Calculated properties

* ScMgAu2Si2 (space group No. 187): r2SCAN bulk modulus B0 112 GPa
* Fm-3m Ag(111) on P42/mnm TiO2(100): r²SCAN+rVV10 minimum distance across the interface d_min 2.42 angstrom, interface dipole potential -0.81 eV
* PdSe2 (space group C2/c): HSE06 + SOC intrinsic σ/τ along the most conductive axis at 600 K 0.056 ×10¹⁸ per Ω m s, intrinsic σ/τ along the most conductive axis at 900 K 0.93 ×10¹⁸ per Ω m s, electrical conductivity divided by relaxation time (undoped, second-best conducting axis, 600 K) 0.031 ×10¹⁸ per Ω m s, electrical conductivity divided by relaxation time (undoped, second-best conducting axis, 900 K) 0.52 ×10¹⁸ per Ω m s, undoped electrical conductivity over relaxation time along the third principal axis at 600 K 0.011 ×10¹⁸ per Ω m s, undoped electrical conductivity over relaxation time along the third principal axis at 900 K 0.22 ×10¹⁸ per Ω m s
* Mg2Rh5GeP2 (space group No. 127): r2SCAN magnitude of the Ge quadrupole coupling constant 8.20 MHz, highest Ge NQR frequency 1.37 MHz, zz component of the P electric-field-gradient tensor in its principal axis system -3.61 ×10²¹ V/m², asymmetry parameter of the electric field gradient at P 0.24
* LaPdO3 (space group No. 167): r2SCAN Fermi-level density of states 0.30 per eV per atom
* BaTiO3(010) (Amm2) covered by HoRh(110) (Pm-3m): r²SCAN+rVV10 (remark: this method failed a lab check: work of separation) interfacial work of separation 1.88 J/m^2
* Ru3As (space group No. 223), with the lattice vectors of Fe3As: HISS calculated bandgap 0.00 eV
* InHfTaO6 (space group No. 163), absolute temperature 300 K: r2SCAN force from third-order IFCs as % of that from second-order IFCs at classical thermal displacements 14, Γ_4ph as a percentage of Γ_total for heat-carrying phonons 5, percentage contribution of tunneling to thermal conductivity 5
* ZnInAlSe4 (space group No. 82), absolute temperature 600 K: r²SCAN+rVV10 phononic part of the thermal conductivity for heat flow along the crystallographic a axis 2.8 W/(m·K), b-axis lattice thermal conductivity 2.8 W/(m·K), lattice thermal conductivity along the c axis 3.4 W/(m·K)
* Ti3AlC2 MAX phase: r²SCAN+rVV10 a 3.064 angstrom, c 18.594 angstrom; vs lab value: a = 3.07, c = 18.57 Å (MAX phase)
* Fr2LiIr(CN)6 (space group Fm-3m): HSE06 calculated bandgap 6.42 eV
* Rh6Ga5Si (space group No. 71): r2SCAN zz component of the Si electric-field-gradient tensor in its principal axis system -0.87 ×10²¹ V/m², asymmetry parameter of the electric field gradient at Si 0.15